According to r2SCAN+rVV10, sulvanite NbCu3Te4 [#215] has a conventional cell volume of 206.0 Å³, a number of formula units Z of 1 and a volume per atom of 25.75 Å³.
At the MACE-MPA-0 (machine-learned potential) level, cubic Al4Cu3Co5Mn4 [#215] shows a conventional cell volume of 194.8 Å³ and a number of formula units Z of 1.
At the r2SCAN+rVV10 level, BiInO3 [P21/c] shows a conventional cell volume of 576.8 Å³, a number of formula units Z of 8 and a volume per atom of 14.42 Å³.
According to DFT-r2SCAN, monoclinic TiZrN2 [#12] has a conventional cell volume of 174.5 Å³ and a number of formula units Z of 4.
At the DFT-HSE06 level, tetragonal NbTiY2Ge2 [#115] shows a conventional cell volume (Z = 1) of 125.8 Å³.
According to DFT-r2SCAN, rhombohedral CoTlF6 [#148] has a conventional cell volume (hexagonal axes, Z = 3) of 318.4 Å³ and a volume per atom of 13.27 Å³.
According to DFT-PBEsol, Ta5VCoSb [Pmm2] has a conventional cell volume (8 atoms) of 132.1 Å³ and a volume per atom of 16.51 Å³.
According to DFT-r2SCAN, ScTi4N4 [I4/m] has a conventional cell volume (18 atoms) of 196.7 Å³ and a volume per atom of 10.93 Å³.
According to r2SCAN+rVV10, monoclinic Rh2CuTe4 [#12] has a conventional cell volume of 308.4 Å³ and a number of atoms in the cell of 14.
At the DFT-r2SCAN level, tetragonal ordered Hf0.125Zr0.875O2 [#119] shows a conventional cell volume of 541.0 Å³ and a number of atoms in the cell of 48.
According to HISS, orthorhombic Zr2InScC4 [#65] has a conventional cell volume of 207.7 Å³ and a number of formula units Z of 2.
According to MACE-MPA-0+D3(BJ) (machine-learned potential), Al2O3 [Pbcn] has a conventional cell volume of 167.5 Å³ and a number of atoms in the cell of 20.
At the DFT-HSE06 level, monoclinic AlAgSeSO8 [#8] shows a conventional cell volume of 320.9 Å³ and a number of atoms in the cell of 24.
According to DFT-r2SCAN, CaScRh2 [P4/mmm] has a conventional cell volume of 72.13 Å³, a number of atoms in the cell of 4 and a volume per atom of 18.03 Å³.
At the r2SCAN+rVV10 level, orthorhombic zinc metasilicate [#51] shows a conventional cell volume (10 atoms) of 111.1 Å³.
According to SCAN+rVV10, orthorhombic InAlPt5Pd [#71] has a conventional cell volume of 238.0 Å³ and a number of atoms in the cell of 16.
At the DFT-r2SCAN level, tetragonal FeMnNa2P2 [#115] shows a conventional cell volume (Z = 1) of 106.4 Å³.
At the DFT-PBEsol level, monoclinic trititanium pentoxide [#12] shows a conventional cell volume (32 atoms) of 341.0 Å³.
According to DFT-r2SCAN, rhombohedral sodium yttrium carbonate [#167] has a conventional cell volume (hexagonal axes, Z = 6) of 721.8 Å³.
According to DFT-r2SCAN, orthorhombic Al2In2PAs3 [#35] has a conventional cell volume of 396.9 Å³ and a number of formula units Z of 2.
At the DFT-PBEsol level, Fe2Co3Ni3 [R-3m] shows a conventional cell volume (hexagonal axes) of 257.5 Å³ and a number of atoms in the cell of 24.
According to r2SCAN+rVV10, C11H6Cl2FN [P-1] has a conventional cell volume (Z = 2) of 473.8 Å³.
At the DFT-r2SCAN level, orthorhombic CrSmS3 [#62] shows a conventional cell volume of 374.8 Å³ and a number of formula units Z of 4.
According to DFT-PBEsol, Sc2SCl2 [P-3m1] has a conventional cell volume of 106.0 Å³ and a number of formula units Z of 1.
According to DFT-PBEsol, Ca2Ni3O8 [C2/m] has a conventional cell volume (26 atoms) of 286.7 Å³.
At the r2SCAN+rVV10 level, tetragonal ZnLa2As4 [#115] shows a conventional cell volume (7 atoms) of 165.5 Å³.
At the PBE+U level, cubic CrNa4F7 [#216] shows a conventional cell volume of 828.5 Å³ and a number of atoms in the cell of 48.
According to MS0, monoclinic LuFCl2 [#15] has a conventional cell volume (Z = 4) of 310.5 Å³.
According to DFT-r2SCAN, tetragonal MoInO3 [#129] has a conventional cell volume of 154.9 Å³, a number of formula units Z of 2 and a volume per atom of 15.49 Å³.
According to DFT-PBEsol, LaIrSb2 [P4/nmm] has a conventional cell volume (8 atoms) of 192.5 Å³.
At the DFT-PBEsol level, orthorhombic NiMg2Se4 [#74] (remark: doubtful: it relaxed to a cell whose proportions differ from the given one's by over 8%) shows a conventional cell volume of 603.7 Å³ and a number of atoms in the cell of 28.
According to GFN1-xTB (tight binding), anatase titania has a conventional cell volume (12 atoms) of 122.2 Å³.